Calculated properties

- LiF (Fm3̄m): PET-MAD-S 1.6 (machine-learned potential) mean lattice thermal conductivity at 300 K 14.05 W/(m K), mean lattice thermal conductivity at 300 K with a single isotope of each element 14.14 W/(m K); vs measured: thermal conductivity = 0.113 W/(cm K) (single crystal, at 273 or 293 K)
- SrBe₂N₂ (I4/mcm): PET-OMAD-S (machine-learned potential) mean lattice thermal conductivity at 300 K 14.49 W/(m K), lattice thermal conductivity across the c axis at 300 K 17.95 W/(m K), lattice thermal conductivity along the c axis at 300 K 7.551 W/(m K), mean lattice thermal conductivity at 300 K with a single isotope of each element 14.55 W/(m K)
- cubic CdSe (F4̄3m), (001) biaxial strain, ε = +2.4%: PET-MAD-S 1.6 (machine-learned potential) mean lattice thermal conductivity at 300 K 8.990 W/(m K), lattice thermal conductivity across the c axis at 300 K 9.197 W/(m K), lattice thermal conductivity along the c axis at 300 K 8.576 W/(m K), mean lattice thermal conductivity at 300 K with a single isotope of each element 9.229 W/(m K); vs measured: unstrained CdSe (hexagonal, P63mc): thermal conductivity = 6.9 W/(m K) (single crystal, along c); unstrained CdSe (hexagonal, point group 6mm, P63mc): thermal conductivity = 6.2 W/(m K) (single crystal, in the basal plane, 293 K); unstrained CdSe (wurtzite, P63mc): thermal conductivity = 6.2 W/(m K) (single crystal)
- hexagonal LaCl₃, (0001) biaxial strain, ε = -3%: PET-OMat-S (machine-learned potential) mean lattice thermal conductivity at 300 K 2.068 W/(m K), lattice thermal conductivity across the c axis at 300 K 1.776 W/(m K), lattice thermal conductivity along the c axis at 300 K 2.654 W/(m K), mean lattice thermal conductivity at 300 K with a single isotope of each element 2.083 W/(m K)
- half-Heusler ScPtSb (F4̄3m): PET-OMat-S (machine-learned potential) mean lattice thermal conductivity at 300 K 11.09 W/(m K), mean lattice thermal conductivity at 300 K with a single isotope of each element 11.16 W/(m K)
- zinc-blende ZnS (F4̄3m), at a pressure of 3 GPa: PBEsol mean lattice thermal conductivity at 300 K 45.35 W/(m K), mean lattice thermal conductivity at 300 K with a single isotope of each element 54.37 W/(m K); vs measured: ZnS (zincblende, F-43m) at ambient pressure: thermal conductivity = 0.26 W/(cm K) (300 K)
- zinc-blende BP, at a pressure of 12 GPa: PBEsol mean lattice thermal conductivity at 300 K 715.2 W/(m K), mean lattice thermal conductivity at 300 K with a single isotope of each element 833.5 W/(m K); vs measured: BP (F-43m) at ambient pressure: thermal conductivity = 540 W/(m K)
- CdCl₂ (R3̄m), at a pressure of 3 GPa: PET-MAD-S 1.6+D3(BJ) (machine-learned potential) mean lattice thermal conductivity at 300 K 3.744 W/(m K), lattice thermal conductivity across the c axis at 300 K 4.326 W/(m K), lattice thermal conductivity along the c axis at 300 K 2.580 W/(m K), mean lattice thermal conductivity at 300 K with a single isotope of each element 3.786 W/(m K)
- ordered Mg₀.₅Zn₀.₅O (P6̄m2), (0001) biaxial strain, ε = -2%: PET-MAD-S 1.6 (machine-learned potential) mean lattice thermal conductivity at 300 K 24.79 W/(m K), lattice thermal conductivity across the c axis at 300 K 20.17 W/(m K), lattice thermal conductivity along the c axis at 300 K 34.04 W/(m K), mean lattice thermal conductivity at 300 K with a single isotope of each element 26.07 W/(m K)
- rock-salt CaTe (Fm-3m), at 2 GPa: PBEsol mean lattice thermal conductivity at 300 K 15.21 W/(m K), mean lattice thermal conductivity at 300 K with a single isotope of each element 16.11 W/(m K)
- NaTlO₂ (R3̄m), at a pressure of 4.5 GPa: PET-OMAD-S (machine-learned potential) mean lattice thermal conductivity at 300 K 6.249 W/(m K), lattice thermal conductivity across the c axis at 300 K 6.868 W/(m K), lattice thermal conductivity along the c axis at 300 K 5.010 W/(m K), mean lattice thermal conductivity at 300 K with a single isotope of each element 6.257 W/(m K)
- dolomite-type SrB2SnO6 (R-3): PET-OMAD-S (machine-learned potential) mean lattice thermal conductivity at 300 K 6.252 W/(m K), lattice thermal conductivity across the c axis at 300 K 6.909 W/(m K), lattice thermal conductivity along the c axis at 300 K 4.939 W/(m K), mean lattice thermal conductivity at 300 K with a single isotope of each element 6.326 W/(m K)
- ordered Na₁.₇₅Li₀.₂₅Se (P4̄3m): PBEsol mean lattice thermal conductivity at 300 K 2.022 W/(m K), mean lattice thermal conductivity at 300 K with a single isotope of each element 2.030 W/(m K)
- antifluorite Li₂Te: PET-MAD-S 1.6+D3(BJ) (machine-learned potential) mean lattice thermal conductivity at 300 K 10.93 W/(m K), mean lattice thermal conductivity at 300 K with a single isotope of each element 12.04 W/(m K)
- CaMg₂As₂ (P3̄m1), at a pressure of 2 GPa: PET-OMat-S (machine-learned potential) mean lattice thermal conductivity at 300 K 6.484 W/(m K), lattice thermal conductivity across the c axis at 300 K 6.726 W/(m K), lattice thermal conductivity along the c axis at 300 K 6.000 W/(m K), mean lattice thermal conductivity at 300 K with a single isotope of each element 6.560 W/(m K)
- calcite-type GaBO₃: PET-OMat-S (machine-learned potential) mean lattice thermal conductivity at 300 K 12.40 W/(m K), lattice thermal conductivity across the c axis at 300 K 11.80 W/(m K), lattice thermal conductivity along the c axis at 300 K 13.61 W/(m K), mean lattice thermal conductivity at 300 K with a single isotope of each element 12.63 W/(m K)
- SrHgO₂ (R3̄m): PBEsol (remark: doubtful) mean lattice thermal conductivity at 300 K 11.16 W/(m K), lattice thermal conductivity along the c axis at 300 K 14.86 W/(m K), mean lattice thermal conductivity at 300 K with a single isotope of each element 11.26 W/(m K)
- ordered AlAs₀.₅P₀.₅ (P4̄m2), (2+2) SL: PET-OMat-S+D3(BJ) (machine-learned potential) mean lattice thermal conductivity at 300 K 40.56 W/(m K), lattice thermal conductivity across the c axis at 300 K 45.84 W/(m K), lattice thermal conductivity along the c axis at 300 K 30.01 W/(m K), mean lattice thermal conductivity at 300 K with a single isotope of each element 40.56 W/(m K)
- CaCN₂ (R3̄m), +1.5% axial strain in the [0001] direction: PET-OMat-S (machine-learned potential) mean lattice thermal conductivity at 300 K 13.14 W/(m K), lattice thermal conductivity across the c axis at 300 K 12.88 W/(m K), lattice thermal conductivity along the c axis at 300 K 13.65 W/(m K), mean lattice thermal conductivity at 300 K with a single isotope of each element 13.34 W/(m K)
- zinc-blende CdTe (F-43m), +3% biaxial strain in the (001) plane: PET-OMAD-S (machine-learned potential) mean lattice thermal conductivity at 300 K 6.023 W/(m K), lattice thermal conductivity across the c axis at 300 K 6.186 W/(m K), lattice thermal conductivity along the c axis at 300 K 5.697 W/(m K), mean lattice thermal conductivity at 300 K with a single isotope of each element 6.147 W/(m K); vs measured: unstrained CdTe (F-43m): thermal conductivity = 0.06 W/(cm K) (298 K, approximate value); unstrained CdTe (zincblende, F-43m): thermal conductivity = 0.0628 W/(cm K) (approximate)
- zinc-blende Si₀.₅Ge₀.₅, at a pressure of 0.5 GPa: PBEsol mean lattice thermal conductivity at 300 K 106.7 W/(m K), mean lattice thermal conductivity at 300 K with a single isotope of each element 145.1 W/(m K)
- SnSi₂ (I4̄m2): PET-MAD-S 1.6 (machine-learned potential) mean lattice thermal conductivity at 300 K 43.43 W/(m K), lattice thermal conductivity across the c axis at 300 K 47.98 W/(m K), lattice thermal conductivity along the c axis at 300 K 34.33 W/(m K), mean lattice thermal conductivity at 300 K with a single isotope of each element 48.08 W/(m K)
- KScO2 (R-3m): PET-MAD-S 1.6 (machine-learned potential) mean lattice thermal conductivity at 300 K 9.511 W/(m K), lattice thermal conductivity across the c axis at 300 K 10.27 W/(m K), lattice thermal conductivity along the c axis at 300 K 7.988 W/(m K), mean lattice thermal conductivity at 300 K with a single isotope of each element 9.577 W/(m K)
- 2H delafossite AgAlO₂: PET-OMat-S (machine-learned potential) mean lattice thermal conductivity at 300 K 34.40 W/(m K), lattice thermal conductivity across the c axis at 300 K 35.93 W/(m K), lattice thermal conductivity along the c axis at 300 K 31.33 W/(m K), mean lattice thermal conductivity at 300 K with a single isotope of each element 34.86 W/(m K)